monoclinic FeO₂H₂F (space group Cc) by HSE06 hybrid DFT => calculated least direct gap 4.08 eV
tetragonal GaZn₂CuS₄ (space group I-42m) by HSE06 hybrid DFT => calculated least direct gap 2.63 eV
double perovskite cesium sodium scandium chloride (space group Fm-3m) by HSE06+D3 => calculated least direct gap 5.59 eV, density 3.25 g/cm³
tetragonal indium(I) chloride (InCl) (space group P4/nmm) by HSE06 hybrid DFT => calculated least direct gap 2.84 eV
orthorhombic titanium nitride fluoride (TiNF) (space group Pmmn) by HSE06 hybrid DFT => calculated least direct gap 1.71 eV
trigonal ordered Ga₀.₅Al₀.₅Se (space group P-3m1) by HSE06 hybrid DFT => calculated least direct gap 2.09 eV
orthorhombic CdCs₂Se₂ (space group Ibam) by HSE06 hybrid DFT => calculated least direct gap 3.01 eV
tetragonal NiAg₂F₄ (space group I4/mmm) by r2SCAN+rVV10 => calculated least direct gap 1.20 eV
monoclinic SnTl₃Cl₅ (space group C2/m) by HSE06 hybrid DFT => calculated least direct gap 3.01 eV
TlCu3Se2 (space group C2/m) by HSE06 hybrid DFT => calculated least direct gap 0.92 eV
orthorhombic lanthanum indate (space group Pnma) by HSE06 hybrid DFT => calculated least direct gap 4.34 eV, density 7.16 g/cm³, energy above competing phases -15 meV/atom
orthorhombic CuYBaS₃ (space group Cmcm) by HSE06 hybrid DFT => calculated least direct gap 2.41 eV, density 4.61 g/cm³, energy above competing phases -58 meV/atom